Ti4CoPt (P4/mmm) was studied in SOGGA, where its volume of the conventional unit cell (6 atoms) equals 87.28 Å³.
Within DFT-r2SCAN, tetragonal MgHgTe2 (I-42d) is found to have a unit-cell volume (16 atoms) of 553.3 Å³.
orthorhombic Sr2Rh2Pt (Immm) was studied in DFT-PBEsol, where its unit-cell volume (Z = 2) equals 219.4 Å³.
monoclinic Li2Mn4N3 (P2_1/c) was studied in DFT-r2SCAN, where its unit-cell volume (Z = 2) equals 194.4 Å³.
Within MACE-MPA-0 (machine-learned potential), IrInO4 (P21/c) is found to have a cell volume V of 146.5 Å³, a number of atoms in the cell of 12 and a volume per atom of 12.21 Å³.
Within r2SCAN+rVV10, monoclinic Mg(SCN)2·4H2O (P2_1/c) is found to have a volume of the unit cell (Z = 2) of 453.7 Å³ and a volume per atom of 11.94 Å³.
KPt4Zn2 (P4/mmm) was studied in DFT-r2SCAN, where its cell volume (Z = 1) equals 137.0 Å³ and its volume per atom equals 19.57 Å³.
Within DFT-PBE, orthorhombic Ti3VSi2Ge2 (Pmmm) is found to have a cell volume of 120.5 Å³, a number of atoms in the cell of 8 and a volume per atom of 15.06 Å³.
SrPb2Te3 (C2/m) was studied in DFT-HSE06, where its cell volume equals 429.1 Å³ and its number of atoms in the cell equals 12.
Within vdW-DF2, orthorhombic Rb2CuVS4 (Fddd) is found to have a volume of the unit cell (64 atoms) of 1822 Å³.
Within DFT-PBEsol, hexagonal lutecium (P6_3/mmc) is found to have a cell volume of 55.01 Å³ and a number of atoms in the cell of 2.
tetragonal YHf2Ga4 (I4/mmm) was studied in DFT-r2SCAN, where its unit cell volume equals 271.2 Å³ and its number of atoms in the cell equals 14.